1. InSnSe [I4/mmm]: r2SCAN+rVV10 energy above the ground-state hull 82 meV atom⁻¹, cohesive energy (E$_{coh}$) 3.30 eV per atom, density of states at the Fermi level 0.30 per eV per atom, Sommerfeld parameter γ from the bare DOS at E$_F$ 2.13 mJ/(mol K²), density ρ 6.68 g/cm^3, ΔH$_f$ (incl. SOC) -0.363 eV per atom
2. CaSc$_2$Ni$_2$ [P4/mbm]: r2SCAN energy above the ground-state hull 191 meV atom⁻¹, cohesive energy (E$_{coh}$) 4.07 eV per atom, density of states at the Fermi level 0.75 per eV per atom, Sommerfeld parameter γ from the bare DOS at E$_F$ 8.80 mJ/(mol K²), density ρ 4.26 g/cm^3
3. K3YOs2O9 [P-3m1]: r2SCAN energy above the ground-state hull 0.0 meV atom⁻¹, cohesive energy (E$_{coh}$) 5.15 eV per atom, density of states at the Fermi level 0.27 per eV per atom, Sommerfeld parameter γ from the bare DOS at E$_F$ 9.4 mJ/(mol K²), density ρ 6.20 g/cm^3, ΔH$_f$ (incl. SOC) -1.922 eV per atom
4. Y$_2$NiAl$_4$Ge$_2$ [I4/mmm]: r2SCAN energy above the ground-state hull 0.0 meV atom⁻¹, cohesive energy (E$_{coh}$) 4.58 eV per atom, density of states at the Fermi level 0.33 per eV per atom, Sommerfeld parameter γ from the bare DOS at E$_F$ 6.93 mJ/(mol K²), density ρ 4.93 g/cm^3
5. TlSnGe$_2$Br$_8$ [P-1]: r2SCAN+rVV10 energy above the ground-state hull 101 meV atom⁻¹, cohesive energy (E$_{coh}$) 2.78 eV per atom, density of states at the Fermi level 0.19 per eV per atom, Sommerfeld parameter γ from the bare DOS at E$_F$ 5.4 mJ/(mol K²), density ρ 4.62 g/cm^3, ΔH$_f$ (incl. SOC) -0.613 eV per atom
6. TiTaMnFe [F-43m]: r2SCAN energy above the ground-state hull 21 meV atom⁻¹, cohesive energy (E$_{coh}$) 5.29 eV per atom, density of states at the Fermi level 0.23 per eV per atom, Sommerfeld parameter γ from the bare DOS at E$_F$ 2.20 mJ/(mol K²), density ρ 10.5 g/cm^3, ΔH$_f$ (incl. SOC) -0.165 eV per atom
7. EuFe$_4$Sb$_{12}$ [Im-3]: r2SCAN phonon contribution to the entropy (T = 50 K) 75 J/(mol K), phonon contribution to the entropy (T = 100 K) 233 J/(mol K), phonon contribution to the entropy (T = 200 K) 473 J/(mol K), phonon contribution to the entropy (T = 298 K) 631 J/(mol K), phonon contribution to the entropy (T = 600 K) 920 J/(mol K), phonon contribution to the entropy (T = 1000 K) 1134 J/(mol K)
8. Zr$_2$NbAl [P4/mmm]: r2SCAN energy above the ground-state hull 80 meV atom⁻¹, cohesive energy (E$_{coh}$) 5.57 eV per atom, density of states at the Fermi level 1.07 per eV per atom, Sommerfeld parameter γ from the bare DOS at E$_F$ 10.12 mJ/(mol K²), density ρ 6.29 g/cm^3
9. BaCaCrF7 [P2/c]: r2SCAN+U phonon contribution to the entropy (T = 50 K) 21 J/(mol K), phonon contribution to the entropy (T = 100 K) 73 J/(mol K), phonon contribution to the entropy (T = 200 K) 173 J/(mol K), phonon contribution to the entropy (T = 298 K) 252 J/(mol K), phonon contribution to the entropy (T = 600 K) 412 J/(mol K), phonon contribution to the entropy (T = 1000 K) 535 J/(mol K)
10. amorphous C63Si32H5 at 2.462 g/cm³: r2SCAN+rVV10 (remark: a learned potential made the glass) vibrational entropy S$_{vib}$ at 300 K 1.145 k_B per atom, zero-point energy (ZPE) 128 meV atom⁻¹
11. Ga$_8$Al$_3$ [C2/m]: r2SCAN energy above the ground-state hull 126 meV atom⁻¹, cohesive energy (E$_{coh}$) 2.92 eV per atom, density of states at the Fermi level 0.37 per eV per atom, Sommerfeld parameter γ from the bare DOS at E$_F$ 9.6 mJ/(mol K²), density ρ 5.64 g/cm^3
12. Sc9Mo8Re3Ge4Si12 [Pm], element: Ge: a learned potential, harmonic, at constant volume, on a structure that the potential relaxed and DFT didn't lattice specific heat C$_v$ at 298 K (harmonic phonons, ML potential) 785 J/(mol K)